1. YMgZn [P-62m]: r2SCAN G 27.8 GPa, elastic modulus (E) 72.1 GPa, Poisson's ratio 0.30, mass per unit volume 4.37 g/cm³, modulus of hydrostatic compression 58.7 GPa, universal elastic anisotropy (AU) 4.5
2. AuSiTe [Pbcn, orthorhombic], spin polarization neglected: r2SCAN+rVV10 mass per unit volume 7.86 g/cm³, cohesive energy 3.83 eV per atom
3. NdSe2 (100)/Si (100) interface: r2SCAN+rVV10 with HSE06 band edges (remark: 4f levels left out) valence band offset Ev(NdSe2) − Ev(Si) 0.236 eV, conduction band offset Ec(NdSe2) − Ec(Si) -0.436 eV
4. SrPdIn2 [Cmcm, orthorhombic]: r2SCAN phonon energy ħω below which 50% of the resistivity ρ(77 K) arises 9.2 meV